Calculated properties

Ta5Ni (#12) | DFT (PBEsol) | unit-cell volume 198.5 Å³ | number of atoms in the cell 12
TlCa5Co2(SeO3)8 (#5) | r2SCAN+U | unit cell volume 2610 Å³ | number of formula units Z 4
NaMnInS3 (#186) | r2SCAN meta-GGA | unit-cell volume (12 atoms) 253.6 Å³
KNaSiO3 (#157) | r2SCAN meta-GGA | volume of the conventional unit cell (18 atoms) 272.3 Å³